We ran r²SCAN on Sr23SnNb4O32 (Cm) and found that its volume of the unit cell (120 atoms) is 2086 Å³.

We ran GGA-PBEsol on YPtZnAl2 (I4mm) and found that its volume of the unit cell is 181.6 Å³ and its number of formula units Z is 2.

We ran GGA-PBEsol on barium hydride (Fm-3m) and found that its volume of the unit cell (12 atoms) is 246.8 Å³.

We ran r²SCAN on Cu6Sn (P63/m) and found that its volume of the unit cell (14 atoms) is 180.5 Å³.

We ran r²SCAN on Pt₃RuSc₄ (P4/mmm) and found that its volume of the unit cell is 138.3 Å³, its number of formula units Z is 1 and its volume per atom is 17.29 Å³.

We ran HSE12s on Hf5C4O (R-3m) and found that its volume of the unit cell (hexagonal axes) is 371.5 Å³ and its number of atoms in the cell is 30.

We ran PET-MAD-S 1.6 (machine-learned potential) on Pd₂BaCS (P4mm) and found that its volume of the unit cell (Z = 1) is 94.07 Å³ and its volume per atom is 18.81 Å³.

We ran r²SCAN on HfZrTiNi2Pd2As4 (Pm) and found that its volume of the unit cell (Z = 1) is 182.5 Å³.